First-principles data

Q: What does r²SCAN give for CuPS3 in P42/mnm (at 600 K)?
A: The lattice thermal conductivity κ_L in the a direction is 1.4 W/m-K, the lattice thermal conductivity along [010] is 1.4 W/m-K and the lattice part of the thermal conductivity along c is 1.7 W/m-K.

Task: estimate the r2SCAN+U result for NaLaCoWO6 in P2_1 (at 300 K).
Answer: lattice thermal conductivity (k_L) 2.9 W/m-K, lattice contribution to thermal conductivity in the isotopically pure limit 2.9 W/m-K, lattice thermal conductivity κ_L for 100 nm grains 2.2 W/m-K, lattice thermal diffusivity 1.1 mm²/s, ρc_v 2.73 MJ/(m³ K) and heat-capacity-weighted anharmonic phonon linewidth as a percentage of frequency 3.1

Task: estimate the r²SCAN result for Mg2ZnSe2S in Cmc2_1 (at 300 K).
Answer: lattice thermal conductivity (k_L) 11 W/m-K, lattice contribution to thermal conductivity in the isotopically pure limit 11 W/m-K, lattice thermal conductivity κ_L for 100 nm grains 4.9 W/m-K, lattice thermal diffusivity 6.7 mm²/s, ρc_v 1.59 MJ/(m³ K) and heat-capacity-weighted anharmonic phonon linewidth as a percentage of frequency 1.1

Q: What does r2SCAN+rVV10 give for BiMnSe3 (bismuth manganese selenide) in P2_1/m (at 300 K) (remark: metallic, and in good metals electrons carry most of the heat; the lattice part leaves out scattering by electrons, so may be too high)?
A: The lattice thermal conductivity (k_L) is 0.71 W/m-K, the lattice contribution to thermal conductivity in the isotopically pure limit is 0.71 W/m-K, the lattice thermal conductivity κ_L for 100 nm grains is 0.63 W/m-K, the lattice thermal diffusivity is 0.45 mm²/s, the ρc_v is 1.59 MJ/(m³ K) and the heat-capacity-weighted anharmonic phonon linewidth as a percentage of frequency is 7.8.

Q: What does r²SCAN give for Cu6SnWSe8 (copper tin tungsten selenide) in F-43m (at 600 K)?
A: The lattice thermal conductivity (k_L) is 2.6 W/m-K, the lattice contribution to thermal conductivity in the isotopically pure limit is 2.7 W/m-K, the lattice thermal conductivity κ_L for 100 nm grains is 1.4 W/m-K, the lattice thermal diffusivity is 1.5 mm²/s, the ρc_v is 1.82 MJ/(m³ K) and the heat-capacity-weighted anharmonic phonon linewidth as a percentage of frequency is 6.2.

Q: What does r2SCAN+rVV10 give for TlBiTe2 (thallium bismuth telluride) in R-3m (at 300 K)?
A: The lattice thermal conductivity κ_L in the a direction is 1.3 W/m-K, the lattice thermal conductivity along [010] is 1.3 W/m-K and the lattice part of the thermal conductivity along c is 1.1 W/m-K.

Q: What does r²SCAN give for Mg4V2O9 (magnesium vanadium oxide) in P-3c1 (at 300 K)?
A: The lattice thermal conductivity κ_L in the a direction is 4.8 W/m-K, the lattice thermal conductivity along [010] is 4.8 W/m-K and the lattice part of the thermal conductivity along c is 5.2 W/m-K.

Task: estimate the r²SCAN result for GdY7O12 in I212121 (at 300 K).
Answer: lattice thermal conductivity (k_L) 11 W/m-K, lattice contribution to thermal conductivity in the isotopically pure limit 11 W/m-K, lattice thermal conductivity κ_L for 100 nm grains 5.0 W/m-K, lattice thermal diffusivity 4.7 mm²/s, ρc_v 2.24 MJ/(m³ K) and heat-capacity-weighted anharmonic phonon linewidth as a percentage of frequency 1.3

Task: estimate the r2SCAN+U result for NiPtF6 (nickel platinum fluoride) in P-31c (at 600 K).
Answer: lattice thermal conductivity κ_L in the a direction 3.6 W/m-K, lattice thermal conductivity along [010] 3.6 W/m-K and lattice part of the thermal conductivity along c 4.7 W/m-K

Task: estimate the r2SCAN+U result for NdTiO3 in Pnma (at 600 K).
Answer: lattice thermal conductivity (k_L) 3.1 W/m-K, lattice contribution to thermal conductivity in the isotopically pure limit 3.2 W/m-K, lattice thermal conductivity κ_L for 100 nm grains 2.6 W/m-K, lattice thermal diffusivity 0.99 mm²/s, ρc_v 3.16 MJ/(m³ K) and heat-capacity-weighted anharmonic phonon linewidth as a percentage of frequency 4.6

Task: estimate the r²SCAN result for TlBS3 in P2_1/c (at 300 K).
Answer: lattice thermal conductivity κ_L in the a direction 0.35 W/m-K, lattice thermal conductivity along [010] 0.20 W/m-K and lattice part of the thermal conductivity along c 1.2 W/m-K

Task: estimate the r2SCAN+U result for InCr2VO6 (indium chromium vanadium oxide) in R3 (at 600 K).
Answer: lattice thermal conductivity (k_L) 5.4 W/m-K, lattice contribution to thermal conductivity in the isotopically pure limit 5.4 W/m-K, lattice thermal conductivity κ_L for 100 nm grains 3.7 W/m-K, lattice thermal diffusivity 1.5 mm²/s, ρc_v 3.63 MJ/(m³ K) and heat-capacity-weighted anharmonic phonon linewidth as a percentage of frequency 2.8

Q: What does r2SCAN+rVV10 give for Ca3SbP in Pnma (at 600 K)?
A: The lattice thermal conductivity κ_L in the a direction is 0.76 W/m-K, the lattice thermal conductivity along [010] is 0.87 W/m-K and the lattice part of the thermal conductivity along c is 0.74 W/m-K.

Q: What does r²SCAN give for CuRhSiS4 in Imma (at 300 K)?
A: The lattice thermal conductivity (k_L) is 14 W/m-K, the lattice contribution to thermal conductivity in the isotopically pure limit is 14 W/m-K, the lattice thermal conductivity κ_L for 100 nm grains is 6.4 W/m-K, the lattice thermal diffusivity is 6.6 mm²/s, the ρc_v is 2.15 MJ/(m³ K) and the heat-capacity-weighted anharmonic phonon linewidth as a percentage of frequency is 1.0.

Q: What does r²SCAN give for BaZn(SeO4)2 in R-3 (at 600 K)?
A: The lattice thermal conductivity (k_L) is 1.2 W/m-K, the lattice contribution to thermal conductivity in the isotopically pure limit is 1.2 W/m-K, the lattice thermal conductivity κ_L for 100 nm grains is 1.1 W/m-K, the lattice thermal diffusivity is 0.44 mm²/s, the ρc_v is 2.74 MJ/(m³ K) and the heat-capacity-weighted anharmonic phonon linewidth as a percentage of frequency is 7.0.

Task: estimate the r²SCAN result for SrAlH5 in Pbcm (at 300 K).
Answer: lattice thermal conductivity (k_L) 4.6 W/m-K, lattice contribution to thermal conductivity in the isotopically pure limit 4.7 W/m-K, lattice thermal conductivity κ_L for 100 nm grains 3.2 W/m-K, lattice thermal diffusivity 2.6 mm²/s, ρc_v 1.78 MJ/(m³ K) and heat-capacity-weighted anharmonic phonon linewidth as a percentage of frequency 2.5

Q: What does r2SCAN+U give for CrGeVO6 in P4_2nm (at 300 K)?
A: The lattice thermal conductivity κ_L in the a direction is 10 W/m-K, the lattice thermal conductivity along [010] is 10 W/m-K and the lattice part of the thermal conductivity along c is 9.8 W/m-K.

Task: estimate the r2SCAN+U result for Mn3OF5 in C2/m (at 600 K).
Answer: lattice thermal conductivity (k_L) 2.6 W/m-K, lattice contribution to thermal conductivity in the isotopically pure limit 2.6 W/m-K, lattice thermal conductivity κ_L for 100 nm grains 2.4 W/m-K, lattice thermal diffusivity 0.83 mm²/s, ρc_v 3.18 MJ/(m³ K) and heat-capacity-weighted anharmonic phonon linewidth as a percentage of frequency 7.1

Q: What does r²SCAN give for SmBi2O4Cl in P4/mmm (at 600 K)?
A: The lattice thermal conductivity (k_L) is 3.0 W/m-K, the lattice contribution to thermal conductivity in the isotopically pure limit is 3.0 W/m-K, the lattice thermal conductivity κ_L for 100 nm grains is 2.6 W/m-K, the lattice thermal diffusivity is 1.3 mm²/s, the ρc_v is 2.31 MJ/(m³ K) and the heat-capacity-weighted anharmonic phonon linewidth as a percentage of frequency is 6.9.

As measured, ZnTe (cubic, F-43m) has a thermal conductivity of 0.18 W/(cm K) (300 K).
Q: What does r2SCAN+rVV10 give for ZnTe (zinc telluride) in P6_422 (at 300 K)?
A: The lattice thermal conductivity (k_L) is 4.3 W/m-K, the lattice contribution to thermal conductivity in the isotopically pure limit is 4.4 W/m-K, the lattice thermal conductivity κ_L for 100 nm grains is 2.6 W/m-K, the lattice thermal diffusivity is 2.8 mm²/s, the ρc_v is 1.57 MJ/(m³ K) and the heat-capacity-weighted anharmonic phonon linewidth as a percentage of frequency is 2.3.

Task: estimate the r2SCAN+rVV10 result for AgInGeTe4 in I-4 (at 600 K).
Answer: lattice thermal conductivity (k_L) 1.1 W/m-K, lattice contribution to thermal conductivity in the isotopically pure limit 1.1 W/m-K, lattice thermal conductivity κ_L for 100 nm grains 0.79 W/m-K, lattice thermal diffusivity 0.83 mm²/s, ρc_v 1.28 MJ/(m³ K) and heat-capacity-weighted anharmonic phonon linewidth as a percentage of frequency 4.0

Q: What does r²SCAN give for BaCe2CoS5 in I4/mcm (at 300 K)?
A: The lattice thermal conductivity κ_L in the a direction is 1.1 W/m-K, the lattice thermal conductivity along [010] is 1.1 W/m-K and the lattice part of the thermal conductivity along c is 1.1 W/m-K.

Task: estimate the r2SCAN+rVV10 result for SrBi2O4 in C2/m (at 300 K).
Answer: lattice thermal conductivity (k_L) 2.5 W/m-K, lattice contribution to thermal conductivity in the isotopically pure limit 2.5 W/m-K, lattice thermal conductivity κ_L for 100 nm grains 2.0 W/m-K, lattice thermal diffusivity 1.3 mm²/s, ρc_v 1.97 MJ/(m³ K) and heat-capacity-weighted anharmonic phonon linewidth as a percentage of frequency 4.2

Q: What does r²SCAN give for Ca3SeO6 in R-3 (at 300 K)?
A: The lattice thermal conductivity (k_L) is 8.9 W/m-K, the lattice contribution to thermal conductivity in the isotopically pure limit is 9.0 W/m-K, the lattice thermal conductivity κ_L for 100 nm grains is 5.4 W/m-K, the lattice thermal diffusivity is 3.7 mm²/s, the ρc_v is 2.40 MJ/(m³ K) and the heat-capacity-weighted anharmonic phonon linewidth as a percentage of frequency is 1.5.

Task: estimate the r²SCAN result for BaHo2O4 (barium holmium oxide) in Pnma (at 600 K).
Answer: lattice thermal conductivity κ_L in the a direction 2.5 W/m-K, lattice thermal conductivity along [010] 4.8 W/m-K and lattice part of the thermal conductivity along c 2.2 W/m-K

Q: What does r²SCAN give for Ba2ZnS2F2 in P-4m2 (at 300 K)?
A: The lattice thermal conductivity κ_L in the a direction is 4.2 W/m-K, the lattice thermal conductivity along [010] is 4.2 W/m-K and the lattice part of the thermal conductivity along c is 2.5 W/m-K.

Q: What does r²SCAN give for CuTiO3 (copper titanium oxide) in P-1 (at 600 K)?
A: The lattice thermal conductivity κ_L in the a direction is 5.1 W/m-K, the lattice thermal conductivity along [010] is 5.1 W/m-K and the lattice part of the thermal conductivity along c is 5.0 W/m-K.

Task: estimate the r²SCAN result for Er2O2S in P-3m1 (at 300 K).
Answer: lattice thermal conductivity κ_L in the a direction 18 W/m-K, lattice thermal conductivity along [010] 18 W/m-K and lattice part of the thermal conductivity along c 12 W/m-K

Q: What does r²SCAN give for ordered Sc0.5Al0.5N in Pmc2_1 (at 600 K)?
A: The lattice thermal conductivity κ_L in the a direction is 28 W/m-K, the lattice thermal conductivity along [010] is 18 W/m-K and the lattice part of the thermal conductivity along c is 26 W/m-K.

Q: What does r2SCAN+rVV10 give for CsCoScSe3 (cesium cobalt scandium selenide) in Cmcm (at 300 K)?
A: The lattice thermal conductivity (k_L) is 2.2 W/m-K, the lattice contribution to thermal conductivity in the isotopically pure limit is 2.2 W/m-K, the lattice thermal conductivity κ_L for 100 nm grains is 1.7 W/m-K, the lattice thermal diffusivity is 1.5 mm²/s, the ρc_v is 1.47 MJ/(m³ K) and the heat-capacity-weighted anharmonic phonon linewidth as a percentage of frequency is 1.7.

Q: What does r2SCAN+rVV10 give for InPSe3S in P1 (at 300 K)?
A: The lattice thermal conductivity κ_L in the a direction is 2.1 W/m-K, the lattice thermal conductivity along [010] is 2.1 W/m-K and the lattice part of the thermal conductivity along c is 2.4 W/m-K.

Q: What does r2SCAN+U give for Co(SO4)F in P-1 (at 300 K)?
A: The lattice thermal conductivity (k_L) is 3.5 W/m-K, the lattice contribution to thermal conductivity in the isotopically pure limit is 3.5 W/m-K, the lattice thermal conductivity κ_L for 100 nm grains is 2.9 W/m-K, the lattice thermal diffusivity is 1.5 mm²/s, the ρc_v is 2.34 MJ/(m³ K) and the heat-capacity-weighted anharmonic phonon linewidth as a percentage of frequency is 3.0.